CaAg2Se2 in P-3m1 by vdW-DF2 -> unit cell volume (Z = 1) 129.2 Å³, volume per atom 25.85 Å³
GaCr6Si in Pm-3 by DFT (r2SCAN) -> unit cell volume (8 atoms) 99.36 Å³, volume per atom 12.42 Å³
Al3Ni3Zr2Hf in Amm2 by DFT (PBEsol) -> unit cell volume 278.2 Å³, number of formula units Z 2, volume per atom 15.46 Å³
SiSnO4 in P21/c by PET-OMat-S (machine-learned potential) -> unit cell volume 121.6 Å³, number of formula units Z 2
SrAuGe in P63/mmc by DFT (r2SCAN) -> volume of the conventional unit cell 152.8 Å³, number of atoms in the cell 6
IrMgBa in P4/nmm by DFT (r2SCAN) -> cell volume (6 atoms) 152.0 Å³
CsCaClBr2 in Cmcm by DFT-LDA -> cell volume (Z = 4) 628.6 Å³
Cu5Sc in F-43m by PET-OMat-S (machine-learned potential) -> unit cell volume (Z = 4) 324.2 Å³
V2Ni3 in Immm by DFT (r2SCAN) -> cell volume V 113.3 Å³, number of formula units Z 2, volume per atom 11.33 Å³
Ni6Pd4Co3Fe in Pm by DFT (PBEsol) -> volume of the conventional unit cell (14 atoms) 166.2 Å³, volume per atom 11.87 Å³
SnGe in Cm by PET-OMat-S (machine-learned potential) -> unit cell volume 383.4 Å³, number of formula units Z 8
AlK2F5 in P4/mmm by DFT (PBEsol) -> volume of the unit cell 129.0 Å³, number of formula units Z 1
21R-SiC in R3m by GFN1-xTB (tight binding) -> unit cell volume (hexagonal axes, 42 atoms) 474.0 Å³
L12 Ir3Ti by TPSS -> unit cell volume 57.38 Å³, number of formula units Z 1
SbICl6 in P-1 by r2SCAN+rVV10 -> unit-cell volume 252.5 Å³, number of formula units Z 1
Sn2Au2Sr in P21/m by DFT (PBEsol) -> unit cell volume 246.2 Å³, number of atoms in the cell 10